formula, symmetry, theory, result
C14H14N4O4, P-1, r2SCAN+rVV10, G-modulus 9.6 GPa; Young's modulus 24.8 GPa; negative ratio of transverse to axial strain 0.29; ρ_calc 1.55 g/cm^3; B 13.8 GPa; A^U 8.4
Rb2AgCrCl6, Fm-3m, r2SCAN, G-modulus 13 GPa; Young's modulus 35 GPa